Calculated properties

Na2HgSe2 (space group Ibam); r2SCAN+rVV10; total magnetic moment per formula unit: 0.00 μ_B